| formula | symmetry | method | V(300 K) from SCPH with an ML potential corrected to r²SCAN [Å³/atom] | degree of anharmonicity σ at 300 K from SCPH, as relaxed with a machine-learning potential corrected to r²SCAN+rVV10 |
|---|---|---|---|---|
| hexagonal SnRbSb | P63mc, no. 186 | self-consistent phonons (a learned potential corrected by r²SCAN+rVV10, on DFT's structure as the potential relaxed it when warm) | 38.79 | 0.21 |